DFT results

| Compound | Symmetry | Method | Formation energy [eV per atom] |
|---|---|---|---|
| hexagonal ZrAgGa intermetallic | #194 | HSE06 hybrid DFT | -0.33 |
| Pd2TiSb | P4/mmm | r2SCAN meta-GGA | -0.52 |